{"compound": "TiTcIrSn", "space_group": "F-43m", "method": "r²SCAN", "mean electron effective mass [m_e]": 0.70}
{"compound": "RbTl2F3 (rubidium thallium fluoride)", "space_group": "Pmc21", "method": "r²SCAN+rVV10", "mean electron effective mass [m_e]": 0.51}
{"compound": "SrMnSbF", "space_group": "P4/nmm", "method": "r²SCAN", "mean electron effective mass [m_e]": 2.20}
{"compound": "PbZn(SeO4)2", "space_group": "R-3", "method": "r²SCAN", "mean electron effective mass [m_e]": 0.64}
{"compound": "Ac2HfN2O2", "space_group": "I4/mmm", "method": "PBEsol", "remark": "doubtful", "mean electron effective mass [m_e]": 0.25}
{"compound": "PbFCl-type BaHCl", "method": "r²SCAN", "mean electron effective mass [m_e]": 0.56}
{"compound": "K2Li2ThO4 (potassium lithium thorium oxide)", "space_group": "C2/m", "method": "r²SCAN", "mean electron effective mass [m_e]": 0.58}
{"compound": "Sn5F12 (tin fluoride)", "space_group": "P21/c", "method": "r²SCAN", "mean electron effective mass [m_e]": 1.60}
{"compound": "ReAlGe (rhenium aluminum germanide)", "space_group": "P4/nmm", "method": "r²SCAN", "mean electron effective mass [m_e]": 0.41}
{"compound": "BaSr2PbF8 (barium strontium lead fluoride)", "space_group": "I4/mmm", "method": "r²SCAN", "mean electron effective mass [m_e]": 1.50}
{"compound": "HfAl2F8", "space_group": "C2/m", "system": "+2% biaxial strain in the (010) plane", "method": "PBEsol", "remark": "doubtful", "mean electron effective mass [m_e]": 8.05}
{"compound": "Rb2PoCl4", "space_group": "I4/mmm", "method": "r²SCAN+rVV10", "mean electron effective mass [m_e]": 0.92}